Simulation summary

Within r2SCAN+U, Na2NiNpO6 [I4/mmm] is found to have a m*$_{DOS}$ (electrons) of 2.9 m₀, an effective density of states for electrons at room temperature of 1.2e+20 per cm³, a separation between the lowest conduction band and the next one of the same spin of 0.18 eV, a separation between the spin-up and spin-down conduction band minima of 0.36 eV, a m$_{h}$* of 1.8 m₀ and a hole density-of-states effective mass of 3.2 m₀.
monoclinic FrLiSO3·2H2O [Cm] was studied in DFT-r2SCAN, where its m*$_{DOS}$ (electrons) equals 1.3 m₀, its effective density of states for electrons at room temperature equals 3.6e+19 per cm³, its gap to the next-higher conduction band equals 1.04 eV, its m$_{h}$* equals 5.2 m₀, its hole density-of-states effective mass equals 7.8 m₀ and its effective valence band density of states (300 K) equals 5.5e+20 per cm³.